orthorhombic Mg2GeO4 (Imma, orthorhombic)
functional: PBEsol
cell volume V (56 atoms): 577.8 Å³

zinc-blende GaAs (F-43m)
functional: Tersoff (force field)
cell volume: 180.6 Å³
number of formula units Z: 4

tetragonal LaPtGa2Al4 (P4/mmm, tetragonal)
functional: rMS-RPBEl
unit cell volume (Z = 1): 152.7 Å³

orthorhombic PbCuScTe3 (Cmcm, orthorhombic)
functional: r2SCAN+rVV10
volume of the conventional unit cell: 644.4 Å³
number of formula units Z: 4
volume per atom: 26.85 Å³

rhombohedral KRb2InCl6 (R-3, rhombohedral)
functional: PET-OMAD-S+D3(BJ) (machine-learned potential)
volume of the unit cell (hexagonal axes, Z = 3): 881.9 Å³

rock-salt NbC
functional: r2SCAN
cell volume V (8 atoms): 89.95 Å³

CaY2O (R-3m)
functional: r2SCAN
conventional cell volume (hexagonal axes): 296.9 Å³
number of formula units Z: 3
volume per atom: 24.74 Å³

rhombohedral LiSnBi2Sb (R-3m, rhombohedral)
functional: r2SCAN+rVV10
unit cell volume (hexagonal axes): 896.1 Å³
number of formula units Z: 6